First-principles data

We ran r²SCAN+rVV10 on C14 HfAl₂ and found that its density is 7.58 g/cm³, its energy above competing phases is -52 meV/atom, its cohesive energy is 5.24 eV/atom and its states at Fermi level is 0.28 per eV per atom. As measured, it has a density of 7.532 g/cm³ (X-ray).
When LaRhPdSnSb (P4/nmm) is calculated with r²SCAN, the density is 8.79 g/cm³.
We ran r²SCAN+rVV10 on Ba₂SnSbO₆ (Fm3̄m) and found that its density is 6.97 g/cm³, its energy above competing phases is 42 meV/atom, its cohesive energy is 5.18 eV/atom and its states at Fermi level is 0.08 per eV per atom.
We ran r²SCAN+U on Sr₂GaWO₆ (P2₁/c) and found that its density is 7.16 g/cm³.
We ran r²SCAN on Fe3Co4Ge (P4/mmm) and found that its density is 8.56 g/cm³, its energy above competing phases is 6 meV/atom, its cohesive energy is 4.80 eV/atom and its states at Fermi level is 0.24 per eV per atom.
When a-(TiO₂)₀.₆₅₈(Ta₂O₅)₀.₂₀₈(Al₂O₃)₀.₁₃₄ is calculated with r²SCAN+rVV10 (remark: a learned potential made the glass), the density is 5.318 g/cm³, the Young's modulus is 111.413 GPa, the mean coordination of the cations is 5.444, the mean bond length is 1.927 Å and the formation energy is -3.175 eV/atom.
When Y4FeBi (C2/c) is calculated with r²SCAN, the density is 6.07 g/cm³.
When a-Si₀.₆₃Al₀.₃₇O₀.₈₅N₀.₆₄ is calculated with r²SCAN+rVV10 (remark: a learned potential made the glass), the density is 2.921 g/cm³, the Young's modulus is 168.819 GPa, the mean coordination of the cations is 4.117, the mean bond length is 1.746 Å and the formation energy is -2.152 eV/atom.